DFT results

Formula & Symmetry & Functional & Result \\
\hline
P2 Pb1 Rb4 S8 & Ibam & r2SCAN+rVV10 & formation energy -1.04 eV/atom \\
As2 Ga4 O11 & P1 & r2SCAN+D4 & modulus of rigidity (G) 28 GPa; Young's modulus 65 GPa \\